Simulation summary

We ran optPBE-vdW on PdLaGeN (P4/nmm) and found that its conventional cell volume (Z = 2) is 143.9 Å³ and its volume per atom is 17.99 Å³.
We ran HSE on the Sc-Ni-Pd compound Sc2NiPd (P4/mmm) and found that its conventional cell volume (Z = 1) is 67.43 Å³.
We ran r2SCAN+rVV10 on Ag2TlPSe4 (I-42m) and found that its conventional cell volume is 401.0 Å³ and its number of formula units Z is 2.
We ran optB88-vdW on Rb2InScS4 (rubidium indium scandium sulfide) (P2/m) and found that its conventional cell volume is 199.9 Å³ and its number of atoms in the cell is 8.
We ran GFN1-xTB (tight binding) on Si3Ge (P-4m2) and found that its conventional cell volume is 90.21 Å³ and its number of formula units Z is 1.
When the Co-Ni-Al compound CoNiAl5 (Cm) is calculated with GGA-PBEsol, the conventional cell volume (14 atoms) is 190.6 Å³ and the volume per atom is 13.62 Å³.
When Ga2Li2Se3Te (C2) is calculated with PET-OMat-S (machine-learned potential), the conventional cell volume is 409.7 Å³ and the number of formula units Z is 2.
We ran r²SCAN on the Mg-La compound Mg3La (Pm-3m) and found that its conventional cell volume (4 atoms) is 112.6 Å³ and its volume per atom is 28.16 Å³.
When PdFeSbO5 (P-1) is calculated with r2SCAN+U+rVV10, the conventional cell volume is 544.8 Å³ and the number of atoms in the cell is 48.
We ran PBE+U on ZrSiO4 (zirconium(IV) silicate) (P2) and found that its conventional cell volume (Z = 3) is 312.9 Å³.
When SrMnTiSe4 (Imma) is calculated with PET-OMat-S (machine-learned potential), the conventional cell volume is 739.4 Å³, the number of formula units Z is 4 and the volume per atom is 26.41 Å³.
We ran GGA-PBEsol on ScNiP (scandium nickel phosphide) (Pnma) and found that its conventional cell volume (Z = 4) is 162.2 Å³.
When the Au-Ag compound AuAg (P-3m1) is calculated with optPBE-vdW, the conventional cell volume is 72.70 Å³ and the number of atoms in the cell is 4.
When BeHg2Zn2Te5 (beryllium mercury zinc telluride) (R3m) is calculated with HISS, the conventional cell volume (hexagonal axes) is 889.8 Å³ and the number of formula units Z is 3.
We ran r²SCAN on IrPtTeSe3 (Pm) and found that its conventional cell volume (12 atoms) is 273.6 Å³.
When ZnIr2Se4 (zinc iridium selenide) (Fd-3m) is calculated with LDA, the conventional cell volume (Z = 8) is 1122 Å³ and the volume per atom is 20.04 Å³.
We ran GGA-PBEsol on NaCl-type uranium monoantimonide and found that its conventional cell volume (8 atoms) is 226.1 Å³.
We ran r²SCAN on Al6B (aluminum boride) (P-3m1) and found that its conventional cell volume is 103.5 Å³, its number of atoms in the cell is 7 and its volume per atom is 14.79 Å³.
When the Er-Au-Zn compound ErAuZn4 (F-43m) is calculated with GGA-PBEsol, the conventional cell volume (24 atoms) is 394.6 Å³.
When Cs2TeSeS (Cc) is calculated with r2SCAN+rVV10, the conventional cell volume (Z = 4) is 740.6 Å³.
We ran rVV10 on SiTe2 (silicon ditelluride) (Ibam) and found that its conventional cell volume is 414.9 Å³ and its number of formula units Z is 4.
When Ti3Pd2InO (titanium palladium indium oxide) (Fd-3m) is calculated with GGA-PBEsol, the conventional cell volume is 1620 Å³ and the number of formula units Z is 16.
When Ag2CuIn4 (C2/m) is calculated with r²SCAN, the conventional cell volume (Z = 2) is 295.7 Å³.
We ran GGA-PBEsol on chalcopyrite-type zinc silicon diphosphide and found that its conventional cell volume is 299.8 Å³ and its number of formula units Z is 4.
When LaZnSb2 (lanthanum zinc antimonide) (P21/c) is calculated with optB86b-vdW, the conventional cell volume is 425.6 Å³ and the number of formula units Z is 4.
We ran PET-OMat-S (machine-learned potential) on the Lu-Cu-Al compound Lu5Cu4Al (P4/mmm) and found that its conventional cell volume (10 atoms) is 198.9 Å³.
When ZrTiO4 (zirconium titanate) (F-43m) is calculated with GGA-PBEsol, the conventional cell volume (24 atoms) is 655.2 Å³.
We ran HSE on LiCsTeCl6 (P312) and found that its conventional cell volume (Z = 1) is 305.4 Å³.
When the Mo-Co-Ni-Cu compound MoCoNiCu (I-4m2) is calculated with GGA-PBE, the conventional cell volume is 96.83 Å³, the number of atoms in the cell is 8 and the volume per atom is 12.10 Å³.
When Ca2SrHf2O7 (calcium strontium hafnium oxide) (I4/mmm) is calculated with HISS+SOC, the conventional cell volume is 335.3 Å³ and the number of formula units Z is 2.
When NbPdSi (niobium palladium silicide) (I4mm) is calculated with AM05, the conventional cell volume is 87.94 Å³ and the number of atoms in the cell is 6.
We ran HSE on the Ta-Pd compound Ta4Pd (P-1) and found that its conventional cell volume is 87.30 Å³ and its number of atoms in the cell is 5.